First-principles data

When ruthenium replacing indium (Ru_In) in In1 P1 is calculated with r²SCAN+rVV10 with HSE06 band edges, the zero phonon line (hole capture at charge 0) is 0.79 eV, the relaxation energy (hole capture at charge 0) is 0.17 eV, the mean phonon energy (hole capture at charge 0) is 26 meV, the lower bound on the Huang Rhys factor (hole capture at charge 0) is 6.5, the classical barrier to nonradiative capture (hole capture at charge 0) is 0.55 eV and the emission peak if radiative (hole capture at charge 0) is 0.61 eV.
We ran r²SCAN+rVV10 with HSE06 band edges on Ba on Sb's site in Ba2GeSb4S10 (space group P42/mbc) (site 8h at 0.04 0.84 0, in the growth that favours it most) and found that its formation energy with Fermi level in mid gap is 0.71 eV.
When Pt4GaSi (space group P4/mmm) is calculated with DFT (r2SCAN), the states at the Fermi level is 0.14 per eV per atom.
When BaCrF6 (space group R-3m) (+1% biaxial strain in the (0001) plane, other dimensions held) is calculated with r²SCAN+rVV10, the net moment is 0.2 μB per atom.
When Er₂Ru₂O₇ pyrochlore is calculated with PBEsol+U, the electronic permittivity is 7.17, the ionic permittivity is 12.8, the refractive index is 2.68, the birefringence is 0.000, the reflectance below the gap is 0.208 and the electronic polarisability is 20.4 Å³ per formula unit.
We ran DFT (r2SCAN) on monoclinic Cs1 F4 Zn1 (space group C2/c, No. 15) and found that its field gradient Vzz (Cs) is -0.98 ×10²¹ V/m², its field gradient's asymmetry (Cs) is 0.35, its quadrupole coupling size (Cs) is 0.082 MHz, its highest NQR line (Cs) is 0.017 MHz, its field gradient Vzz (Zn) is -2.45 ×10²¹ V/m² and its field gradient's asymmetry (Zn) is 0.56.
We ran r²SCAN+rVV10 on rhombohedral Ca3 S4 Sb2 Te2 (space group R3̄m, No. 166) and found that its layer electron affinity is 3.53 eV, its layer thickness between outermost nuclei is 16.74 Å, its layer strain when freed is 0.0 %, its layer spacing in the crystal is 20.00 Å and its shortest contact between layers is 4.03 Å.
We ran r²SCAN+rVV10 on tetragonal Mg1 Sb1 Sc1 (space group P4/nmm, No. 129) and found that its shear modulus is 34 GPa and its Young's modulus is 87 GPa.
When Cs2NaCuF6 (space group Fm-3m) is calculated with DFT (r2SCAN), the net moment is 0.0 μB per atom.
When hexagonal Cs1 Lu1 Se2 (space group P6₃/mmc, No. 194) is calculated with r²SCAN+rVV10, the electron density of states mass is 1.1 m_e, the effective density of conduction states at 300 K is 2.8e+19 per cm³, the distance to the next conduction band is 0.33 eV, the hole mass is 0.83 m_e, the hole density of states mass is 3.0 m_e and the effective density of valence states at 300 K is 1.3e+20 per cm³.
We ran r²SCAN+U on orthorhombic Ni4 O5 Zn1 (space group Immm, No. 71) and found that its rms displacement along one axis at 298 K (Zn) is 0.069 Å, its rms displacement along one axis at 298 K (Ni) is 0.061 Å and its rms displacement along one axis at 298 K (O) is 0.070 Å.
When hexagonal Al1 Ge1 N2 Sc4 (space group P6̄m2, No. 187) is calculated with DFT (r2SCAN), the states at the Fermi level per eV per atom of its element (Sc 3d) is 0.66, the states at the Fermi level per eV per atom of its element (Al 3p) is 0.32, the states at the Fermi level per eV per atom of its element (Ge 4s) is 0.012, the states at the Fermi level per eV per atom of its element (Ge 4p) is 0.18 and the states at the Fermi level per eV per atom of its element (N 2p) is 0.022.
When cubic Co1 Mn1 Ru1 V1 (space group F4̄3m, No. 216) is calculated with DFT (r2SCAN), the states at the Fermi level per eV per atom of its element (V 3d) is 0.38, the states at the Fermi level per eV per atom of its element (Mn 3d) is 0.13, the states at the Fermi level per eV per atom of its element (Co 3d) is 0.13 and the states at the Fermi level per eV per atom of its element (Ru 4d) is 0.11.
When monoclinic Co₃(PO₄)₂·H₂O (space group P2₁/c, No. 14) is calculated with r²SCAN+U shifted to the HSE06 gap, the onset of direct absorption at 1 per μm is 4.72 eV, the calculated onset above band gap is 0.17 eV, the onset of direct absorption at 10 per μm is 6.16 eV, the direct absorption at 589 nm is 0.00 per μm and the efficiency of an ideal solar cell 0.5 μm thick by direct absorption is 0.0 %.
When hexagonal Au1 Ho1 In1 (space group P6̄2m, No. 189) is calculated with DFT (r2SCAN), the mean interband ε2 from 800 to 2500 nm is 27.
We ran r²SCAN+U on tetragonal Al1 Cr1 Mo1 O6 (space group P4₂nm, No. 102) (temperature: 300) and found that its share of the heat-carrying phonons' scattering that is by four-phonon collisions at 300 K by the Boltzmann equation in r2SCAN+U is 3.1 %, its free path beyond which half of the heat is carried at 300 K by the Boltzmann equation in r2SCAN+U is 57.3 nm and its rise in the lattice thermal conductivity in r2SCAN+U at 300 K with one isotope of each element is 2.6 %.
When tetragonal Au1 Ta8 (space group I4/mmm, No. 139) is calculated with EAM (force field), the volume is 18 Å³ per atom.
We ran DFT (r2SCAN) on monoclinic Cu2 Ni3 Ti2 (space group C2/m, No. 12) and found that its field gradient Vzz (Ti) is 0.70 ×10²¹ V/m², its field gradient's asymmetry (Ti) is 0.57, its quadrupole coupling size (Ti) is 4.21 MHz, its highest NQR line (Ti) is 0.871 MHz, its field gradient Vzz (Cu) is 1.17 ×10²¹ V/m² and its field gradient's asymmetry (Cu) is 0.73.
We ran HSE06 + SOC on W3MoSe4S4 (space group P-6m2) and found that its undoped Seebeck coefficient with scattering by density of states (600 K) is 172 μV/K and its undoped Seebeck coefficient with scattering by density of states (900 K) is 75 μV/K.
We ran r²SCAN+rVV10 on orthorhombic Mn1 Re1 Se16 W6 (space group Amm2, No. 38) and found that its shear modulus is 32 GPa and its Young's modulus is 79 GPa.
We ran RPA+ on HSE06's orbitals on a Schottky defect (V_cation + V_anion) in rock-salt NaI and found that its formation energy (far apart and fully charged) is 1.77 eV.
When tetragonal In2 Pt9 Sc1 (space group P4/mmm, No. 123) is calculated with DFT (r2SCAN), the mean Bader charge (Sc) is 1.72 e, the mean Bader charge (Pt) is -0.44 e and the mean Bader charge (In) is 1.13 e.
We ran DFT (r2SCAN) on monoclinic Ag3 F7 Zn1 (space group Cm, No. 8) and found that its energy above hull is 63 meV/atom, its cohesive energy is 3.06 eV/atom and its density is 5.81 g/cm³.
When Zn4Hg3Se3Te4 (space group R3m) (-1% biaxial strain in the (0001) plane) is calculated with Stillinger-Weber (force field), the volume is 27 Å³ per atom.